## Ag4(PO4)I (P21/m)
DFT (r2SCAN) results
unit cell volume: 665.6 Å³
number of atoms in the cell: 40

## SnKCs$_2$OF$_5$ (No. 107)
DFT-PBEsol results
volume of the unit cell: 389.6 Å³
number of formula units Z: 2

## Mg2As2O7 (C2/c)
DFT (r2SCAN) results
conventional cell volume: 520.1 Å³
number of atoms in the cell: 44
volume per atom: 11.82 Å³

## Sb$_3$TeSe (No. 10)
DFT (r2SCAN) results
unit cell volume (Z = 2): 305.5 Å³

## PbMg$_5$ (No. 146)
DFT (r2SCAN) results
volume of the unit cell (hexagonal axes, 54 atoms): 1300 Å³

## Ag$_2$Pt$_4$Se$_5$S (No. 8)
DFT-PBEsol results
unit cell volume: 470.8 Å³
number of formula units Z: 2

## Cu$_3$Cd$_3$P$_4$ (No. 111)
DFT-PBE results
unit cell volume: 198.0 Å³
number of atoms in the cell: 10

## FeMn$_3$Co$_2$O$_8$ (No. 166)
PBE+U results
cell volume V (hexagonal axes): 464.5 Å³
number of atoms in the cell: 42

## ThNiPb (P-62m)
PET-OMat-S (machine-learned potential) results
unit cell volume: 205.4 Å³
number of atoms in the cell: 9

## V$_2$O$_5$ (No. 12)
r2SCAN+D4 results
cell volume: 1613 Å³
number of formula units Z: 16

## BaTcN3 (Cmcm)
r2SCAN+rVV10 results
cell volume: 319.9 Å³
number of atoms in the cell: 20
volume per atom: 16.00 Å³

## NaInSTe (Cc)
PET-MAD-S 1.6+D3(BJ) (machine-learned potential) results
volume of the conventional unit cell: 492.1 Å³
number of formula units Z: 4

## SnBaN$_2$ (No. 122)
DFT-PBEsol results
volume of the conventional unit cell: 289.9 Å³
number of formula units Z: 4

## Au2AgCu (P4/mmm)
r2SCAN+D3(BJ) results
volume of the unit cell (4 atoms): 62.47 Å³

## β-LuBO$_3$
PET-MAD-S 1.6 (machine-learned potential) results
unit-cell volume (hexagonal axes): 338.2 Å³
number of formula units Z: 6
volume per atom: 11.27 Å³

## SnAu$_2$Ag$_3$ (No. 5)
r2SCAN+SOC results
conventional cell volume (Z = 2): 217.8 Å³

## face-centered cubic Au
DFT (r2SCAN) results
cell volume: 70.29 Å³
number of atoms in the cell: 4

## Li3Pd2H4 (I4/mmm)
DFT (r2SCAN) results
cell volume: 157.5 Å³
number of atoms in the cell: 18

## Zn$_2$MgCaO$_4$ (No. 65)
DFT (r2SCAN) results
unit-cell volume (16 atoms): 168.5 Å³

## CdMg$_3$Ba$_4$ (No. 229)
BEEF-vdW results
unit-cell volume: 653.2 Å³
number of formula units Z: 2

## NbSbP2O10 (P4mm, no. 99)
PET-MAD-S 1.6 (machine-learned potential) results
conventional cell volume: 163.5 Å³
number of formula units Z: 1

## NiAs-type MgSe (P63/mmc)
DFT (r2SCAN) results
unit cell volume (Z = 2): 81.82 Å³

## TaI$_2$Cl$_2$ (No. 71)
r2SCAN+rVV10 results
volume of the conventional unit cell (Z = 4): 610.6 Å³

## MoAgNi2 (I4/mmm)
TM results
cell volume: 104.9 Å³
number of formula units Z: 2

## SiGeC$_4$N$_8$ (No. 215)
DFT-PBE results
cell volume: 313.4 Å³
number of formula units Z: 1

## PtCdF$_6$ (No. 148)
DFT (r2SCAN) results
unit cell volume (hexagonal axes): 331.0 Å³
number of atoms in the cell: 24

## bismuthinite (Bi$_2$S$_3$) (No. 62)
r2SCAN+D3(BJ)-ATM results
unit cell volume (Z = 4): 504.5 Å³

## SrAlGa4 (P6/mmm)
AM05 results
unit cell volume (Z = 1): 119.6 Å³

## Y$_2$Ge$_2$O$_7$ (No. 12)
MS1 results
volume of the unit cell: 310.8 Å³
number of formula units Z: 2

## BiIn2O3F3 (P-1)
DFT (r2SCAN) results
cell volume V: 243.9 Å³
number of atoms in the cell: 18

## SnCa$_3$Se$_4$ (No. 221)
DFT-PBEsol results
conventional cell volume (8 atoms): 205.3 Å³

## Rb$_4$CsI$_2$Cl$_3$ (No. 71)
PET-OMAD-S (machine-learned potential) results
unit cell volume: 831.4 Å³
number of atoms in the cell: 20